Calculated properties

When AuCa2As [Fm-3m] is calculated with r2SCAN meta-GGA (remark: without LO-TO splitting), the highest zone-center phonon is 192 cm-1.

When VZrN2 [R-3m] is calculated with PET-OMAD-S (machine-learned potential) (remark: without LO-TO splitting), the highest zone-center phonon is 586 cm-1.